DFT results

Calculations on orthorhombic ordered In0.75Ga0.25P0.25As0.75 (Amm2, orthorhombic) with PET-OMat-S (machine-learned potential) yield a minimum optical phonon frequency ω_min at the Γ point (imaginary modes negative) of 36.16 cm⁻¹.
With r²SCAN, we obtain for tetragonal La2Rh4AuGe3 (P-4m2, tetragonal) an average Bader charge of La of 1.64 e, an average Bader charge of Rh of -0.70 e, an average Bader charge of Au of -0.60 e and an average Bader charge of Ge of 0.04 e.